Computed values

[r²SCAN] CaCoP [P2_13]: total magnetic moment per atom = 0.00 Bohr magnetons per atom
[OFR2] LaRu2FeO6 [R3] (remark: doubtful): total magnetic moment per atom = 0.30 Bohr magnetons per atom
[r2SCAN+U] CaMnSiO4 [Pnma]: total magnetic moment per atom = 0.00 Bohr magnetons per atom
[r²SCAN] Li2SnS2Cl2 [R-3m]: total magnetic moment per atom = 0.00 Bohr magnetons per atom
[r2SCAN+U] K2Cu3FeF12 [P1]: total magnetic moment per atom = 0.17 Bohr magnetons per atom
[r2SCAN+U] Sr2FePdO6 [R-3]: total magnetic moment per atom = 0.10 Bohr magnetons per atom
[r²SCAN] TiFeAs [Pnma]: total magnetic moment per atom = 0.00 Bohr magnetons per atom
[r²SCAN] RhPd12Ag3 [P4/mmm]: total magnetic moment per atom = 0.31 Bohr magnetons per atom
[r²SCAN] Hf7AgB12Bi [P3m1]: total magnetic moment per atom = 0.00 Bohr magnetons per atom
[r2SCAN+rVV10] RbAgHfTe3 [P2_1/m]: total magnetic moment per atom = 0.00 Bohr magnetons per atom
[r2SCAN+U] Ba3Sn2VO9 [C2/m]: total magnetic moment per atom = 0.00 Bohr magnetons per atom
[r²SCAN] CrAu5 [Cmmm], in the WAu5 lattice: total magnetic moment per atom = 0.71 Bohr magnetons per atom